Compound, Space group, Theory, Result
Tl₅TaS₄Cl₂, Amm2, r²SCAN+rVV10, nearest-neighbour Ta–S distance 2.27 Å; nearest-neighbour Tl–S distance 3.07 Å; nearest-neighbour Tl–Cl distance 3.10 Å
Cs₄In₃PuBr₁₂, Im3̄m, r²SCAN+U, nearest-neighbour Pu–Br distance 2.84 Å; nearest-neighbour In–Br distance 2.91 Å; nearest-neighbour Cs–Br distance 4.11 Å
ordered K₁.₅Na₀.₅AgSb, Pm, r²SCAN+rVV10, nearest-neighbour Ag–Sb distance 2.69 Å; nearest-neighbour Na–Sb distance 3.37 Å; nearest-neighbour K–Sb distance 3.41 Å; nearest-neighbour K–Na distance 3.49 Å; distance between nearest potassium atoms 3.55 Å
Tl₂CuGeCl₅, Cmc2₁, r²SCAN+rVV10, nearest-neighbour Cu–Cl distance 2.22 Å; nearest-neighbour Ge–Cl distance 2.37 Å; nearest-neighbour Tl–Cl distance 3.09 Å